Simulation summary

LaCu4As3 (space group P4/mmm, No. 123); r2SCAN meta-GGA; E above hull 42 meV atom⁻¹; atomisation energy per atom 3.98 eV per atom; Fermi-level density of states 0.35 per eV per atom; bare Sommerfeld coefficient 6.56 mJ/(mol K²); density 7.36 g/cc
Ba3MgIn3 (space group C2/m, No. 12); r2SCAN meta-GGA; E above hull 41 meV atom⁻¹; atomisation energy per atom 2.62 eV per atom; Fermi-level density of states 0.94 per eV per atom; bare Sommerfeld coefficient 15.61 mJ/(mol K²); density 4.86 g/cc
MgTiCu4 (space group F-43m, No. 216); PBEsol+DMFT; γ 8.694 mJ/(mol K²)
Zr2CuPdAl2 (space group C2/m, No. 12); PBEsol+DMFT; γ 18.024 mJ/(mol K²)
Li2BaSrP2 (space group Imm2, No. 44); PET-OMAD-S (machine-learned potential); αV/3 (300 K) 14.08 ×10⁻⁶ K⁻¹; Gruneisen gamma at room temperature 1.058; CP(T = 300 K) 137.82 J/(mol K); standard entropy at 298.15 K 191.04 J/(mol K)
Nb5Si3 (space group I4/mcm), at 8 GPa; PBEsol+DMFT; γ 7.712 mJ/(mol K²)
Ca3Ni2Ge4 (space group C2/m); r2SCAN meta-GGA; E above hull 48 meV atom⁻¹; atomisation energy per atom 4.05 eV per atom; Fermi-level density of states 0.39 per eV per atom; bare Sommerfeld coefficient 8.37 mJ/(mol K²); density 4.68 g/cc
HfTi3Bi2 (space group C2/m, No. 12); r2SCAN meta-GGA; E above hull 103 meV atom⁻¹; atomisation energy per atom 4.30 eV per atom; Fermi-level density of states 0.52 per eV per atom; bare Sommerfeld coefficient 7.32 mJ/(mol K²); density 8.79 g/cc; heat of formation with spin-orbit effects included -0.109 eV per atom
MgV2S4 (space group C2/m, No. 12); PBEsol+DMFT; γ 25.228 mJ/(mol K²)
La3Ni2IrZn3 (space group P-6, No. 174); PBEsol+DMFT; γ 14.634 mJ/(mol K²)
LaAlSi (space group I-4m2, No. 119); r2SCAN meta-GGA; E above hull 34 meV atom⁻¹; atomisation energy per atom 4.77 eV per atom; Fermi-level density of states 0.17 per eV per atom; bare Sommerfeld coefficient 1.23 mJ/(mol K²); density 4.66 g/cc
MgRu2Ge2 (space group I4/mmm, No. 139), (100)-oriented surface, film 4.2 angstroms in thickness; PBEsol+DMFT; γ 20.620 mJ/(mol K²)
Co2PtNi3 (space group R-3m, No. 166); PBEsol+DMFT; γ 116.58 mJ/(mol K²)
Sc2Mo3GeSi3 (space group Pnma, No. 62), element: Ge; a learned potential, harmonic, at constant volume, on a structure that the potential relaxed and DFT didn't; lattice specific heat Cv at 298 K (harmonic phonons, ML potential) 195.3 J/(mol K)
Ta2TiN3 (space group P6_3/mmc, No. 194); PBEsol+DMFT; γ 9.114 mJ/(mol K²)
FeNi15Al4 (space group P4/mmm); r2SCAN meta-GGA; E above hull 0.0 meV atom⁻¹; atomisation energy per atom 4.81 eV per atom; Fermi-level density of states 0.49 per eV per atom; bare Sommerfeld coefficient 23.0 mJ/(mol K²); density 7.92 g/cc
Na2Er2B2TeO10 (space group P2_1/c, No. 14); r2SCAN meta-GGA; Cv(50 K) 48 J/(mol K); Cv(100 K) 129 J/(mol K); Cv(200 K) 236 J/(mol K); Cv(298 K) 296 J/(mol K); Cv(600 K) 374 J/(mol K); Cv(1000 K) 403 J/(mol K)
Zr5InSi3 (space group P6_3/mcm, No. 193); r2SCAN meta-GGA; E above hull 201 meV atom⁻¹; atomisation energy per atom 5.62 eV per atom; Fermi-level density of states 0.83 per eV per atom; bare Sommerfeld coefficient 17.46 mJ/(mol K²); density 6.29 g/cc
MgZr2Pt9 (space group P4/mmm, No. 123); r2SCAN meta-GGA; E above hull 0.0 meV atom⁻¹; atomisation energy per atom 6.33 eV per atom; Fermi-level density of states 0.54 per eV per atom; bare Sommerfeld coefficient 15.1 mJ/(mol K²); density 17.09 g/cc; heat of formation with spin-orbit effects included -0.947 eV per atom
magnesium cobalt sulfide (MgCo2S4) (space group Fd-3m, No. 227); r2SCAN meta-GGA; Cv(50 K) 15.4 J/(mol K); Cv(100 K) 60.2 J/(mol K); Cv(200 K) 124.6 J/(mol K); Cv(298 K) 149.1 J/(mol K); Cv(600 K) 167.3 J/(mol K); Cv(1000 K) 172.2 J/(mol K)
MgHfTiAg (space group P4mm, No. 99); PBEsol+DMFT; γ 4.944 mJ/(mol K²)
CoRhAl2 (space group P4/mmm, No. 123); r2SCAN meta-GGA; E above hull 22 meV atom⁻¹; atomisation energy per atom 5.17 eV per atom; Fermi-level density of states 0.18 per eV per atom; bare Sommerfeld coefficient 1.68 mJ/(mol K²); density 7.17 g/cc
Ag2Sc2GeO6 (space group C2/m, No. 12); r2SCAN meta-GGA; Cv(50 K) 44 J/(mol K); Cv(100 K) 89 J/(mol K); Cv(200 K) 168 J/(mol K); Cv(298 K) 212 J/(mol K); Cv(600 K) 256 J/(mol K); Cv(1000 K) 267 J/(mol K)
SrCa8Ag6 (space group R-3, No. 148); r2SCAN meta-GGA; E above hull 83 meV atom⁻¹; atomisation energy per atom 2.56 eV per atom; Fermi-level density of states 0.88 per eV per atom; bare Sommerfeld coefficient 30.9 mJ/(mol K²); density 3.84 g/cc